Calculations on Zr2PdSi2 [P4/mbm] with BEEF-vdW yield a conventional cell volume of 171.5 Å³ and a number of formula units Z of 2.
With r²SCAN, we obtain for Pb1 Te4 Zn3 [R3m] a volume of the conventional unit cell (hexagonal axes, 24 atoms) of 777.6 Å³.
With PBE, we obtain for Mn1 Ni1 P1 [Pnma] a unit cell volume (Z = 4) of 136.5 Å³.
Calculations on Ba1 Ge1 Pd2 [R-3m] with HSEsol yield a volume of the unit cell (hexagonal axes) of 272.3 Å³ and a number of atoms in the cell of 12.